Within DFT (LDA), chromium platinum antimonide (CrPt6Sb) (space group P4/mmm) is found to have a magnetic moment of 3.39 μB per formula unit.
gallium iridium oxide (GaIr2O6) (space group P-42_1m) was studied in DFT-r2SCAN, where its total spin moment equals 0.00 μB per formula unit.
Within AM05, MnCr3Ga4 (space group P4/mmm) (remark: another spin order may be lower) is found to have a magnetic moment of 9.62 μB per formula unit.
Within r2SCAN+rVV10, GeAs (space group R3m) is found to have a total magnetic moment of 0.00 μB/formula unit.
Ba3GeO5 (space group I4/mcm) was studied in DFT-r2SCAN, where its magnetic moment equals 0.00 μB/formula unit.
Within DFT-r2SCAN, U2B2C (space group R-3m) (remark: the magnetic order is undecided) is found to have a total spin moment of 0.00 μB per formula unit.
hafnium niobium carbide (HfNbC) (space group Pmn2_1) was studied in DFT-PBEsol, where its net magnetic moment equals 0.00 μB/formula unit.
Within r2SCAN+rVV10, BiPoCl (space group P3m1) is found to have a total magnetic moment of 0.00 μB/formula unit.
Within r2SCAN+rVV10, BeSi2Sb2 (space group P1) is found to have a magnetic moment per formula unit of 0.00 μB.
cesium bismuth hafnium oxide (Cs5BiHfO3) (space group Cmc2_1) was studied in r2SCAN+rVV10, where its total spin moment equals 0.00 μB per formula unit.
Within DFT-r2SCAN, cobalt gallium aluminum oxide (CoGa14AlO24) (space group P1) is found to have a total magnetic moment of 0.00 μB per formula unit.
Within DFT-r2SCAN, neodymium yttrium oxide (NdYO3) (space group Pnma) (remark: 4f moments left out) is found to have a net moment per formula unit of 0.00 μB.
strontium molybdenum oxide (Sr3MoO6) (space group P1) was studied in DFT-r2SCAN, where its magnetic moment per formula unit equals 0.00 μB.
Within r2SCAN+U, BiWO4 (space group Cmcm) is found to have a magnetic moment of 1.00 μB/formula unit.
Within PBEsol+SOC, Cs2MnBr4 (space group I4/mmm) (remark: not the ground state) is found to have a net moment of 5.00 μB/formula unit.
Within DFT-r2SCAN, the Fe-Co-Ga compound FeCoGa2 (space group Pmc2_1) (remark: another spin order may be lower) is found to have a total magnetic moment of 3.67 μB/formula unit.
Al3P4S16Tl (space group P-4) was studied in HSE06+D3, where its net magnetic moment equals 0.00 μB per formula unit.
the Ba-Mo-Bi compound BaMo3Bi3 (space group P6_3/m) was studied in DFT-r2SCAN, where its total spin moment equals 0.00 μB/formula unit.
B1 OZn was studied in B3LYP, where its magnetic moment equals 0.00 μB/formula unit.
the Ru-Ir-Co compound Ru2IrCo4 (space group Cm) was studied in DFT-PBEsol (remark: another spin order may be lower), where its magnetic moment equals 5.66 μB/formula unit.
Within optB86b-vdW, AsTe2 (space group P-3m1) is found to have a net moment per formula unit of 0.00 μB.
Ca2KLiMg2Mn2O24P6V2 (space group P1) was studied in r2SCAN+U (remark: the magnetic order is undecided), where its magnetic moment equals 4.0 μB per formula unit.
Within r2SCAN+rVV10, K2MnP2S7 (space group P-1) is found to have a net moment of 0.00 μB/formula unit.
the La-Ni-Ga compound La3Ni2Ga2 (space group Pbcm) was studied in DFT-PBE, where its total magnetic moment equals 0.00 μB per formula unit.